Simulation summary

MgHgZnTe3 in Cm | DFT-HSE06 | computed direct band gap: 1.614 eV
Nb(110) on a SrF2(111) substrate | r2SCAN+rVV10 | metal–substrate distance: 2.37 Å
O3-sodium cobalt oxide in R-3m | WC | directionally averaged hole effective mass (harmonic mean): 4.375 mₑ
Cs2Sc2UTe6 in C2/m | r2SCAN+rVV10 | average Bader volume of Cs: 40.0 Å³ | average Bader volume of Sc: 12.0 Å³ | average Bader volume of U: 22.6 Å³ | average Bader volume of Te: 47.3 Å³
CrTi4Se8 in R-3m | DFT-r2SCAN | computed VBM–CBM gap: 0.0 eV
InGaAlP3 in I4mm | DFT-r2SCAN | density: 4.369 g cm⁻³ | mean NN distance: 2.433 Å | unit-cell edge length a: 3.525 Å | unit-cell edge length c: 18.63 Å | ⟨dNN⟩ (P site, 5-fold coordination): 2.554 Å
Sr4Au3Sb in I4/mmm, +1% biaxial strain in the (001) plane | DFT-r2SCAN | mean density of states in a window of roughly ±0.2 eV centred on EF: 0.535 states/eV per atom | strain energy: 1.450 meV/atom | average in-plane stress (σxx + σyy)/2 (tensile > 0): 0.753 GPa
SrPdGa3 in I4mm | DFT-r2SCAN (remark: metallic, and in good metals electrons carry most of the heat) | electronic thermal conductivity LσT at room temperature (Wiedemann–Franz): 44 W/(m·K) | ratio of bulk to shear moduli (K/G): 2.24 | longitudinal sound velocity vL: 4.17 km s⁻¹ | S-wave velocity VS: 2.20 km s⁻¹ | average speed of sound: 2.46 km s⁻¹ | ΘD: 268 K | theoretical minimum κL: 0.64 W/(m·K)